The point defect As(O) (site 5 of 5) in monoclinic BaIrO3 (No. 15) (1 out of 18) was studied in HSE06 hybrid DFT (remark: doubtful: it includes the strain energy of another functional's geometry), where its ΔE_sub equals 4.2 eV.
Sn substituting for Bi in AuInBi (C2/m) (1 in 8) was studied in BLYP (remark: doubtful: it includes the strain energy of another functional's geometry), where its ΔE_sub equals 0.1 eV.
The point defect I(Cl) (site 3 of 4) in triclinic SrCl4 (No. 2) (1 out of 24) was studied in TM (remark: doubtful: it includes the strain energy of another functional's geometry), where its ΔE_sub equals -0.4 eV.
Within vdW-DF-C09, the point defect Sb(Hf) in rock-salt HfN (No. 225) (1 out of 27) (remark: doubtful: it includes the strain energy of another functional's geometry) is found to have a ΔE_sub of 7.6 eV.
The point defect Ge(Sn) in rhombohedral Sc4Au3Sn (No. 166) (1 out of 4) was studied in optB88-vdW (remark: doubtful: it includes the strain energy of another functional's geometry), where its ΔE_sub equals -0.5 eV.
Within PET-MAD-S 1.6 (machine-learned potential), Sn substituting for V in V3S4 (P63/m) (1 in 12) is found to have a ΔE_sub of 4.0 eV.
Within vdW-DF-cx, the point defect Ag(Zn) in rhombohedral ZnMn3O7 (No. 148) (1 out of 4) (remark: not the ground state; doubtful: it includes the strain energy of another functional's geometry) is found to have a ΔE_sub of 3.5 eV.
The point defect Sb(Si) in trigonal La3CuAl3Si2 (No. 157) (1 out of 6) was studied in PET-OMAD-S (machine-learned potential), where its ΔE_sub equals -0.3 eV.